Formula; Symmetry; Method; Unit-cell volume (hexagonal axes) [Å³]; Number of formula units Z
rhombohedral ScInY₂O₆; R3; DFT-PBEsol; 392.8; 3